Computed values

crystal & symmetry & method & Sn 5s PDOS per atom integrated over occupied states & tin 5s band centre (filled states only, valence band top at zero) [eV] & Sn 5p PDOS per atom integrated over occupied states & tin 5p band centre (filled states only, valence band top at zero) [eV] & H 1s PDOS per atom integrated over occupied states & hydrogen 1s band centre (filled states only, valence band top at zero) [eV] \\
\hline
C₈H₄O₄Sn & C2 & r2SCAN+rVV10 & 1.7 & -3.76 & 1.1 & -3.59 & 0.7 & -6.07 \\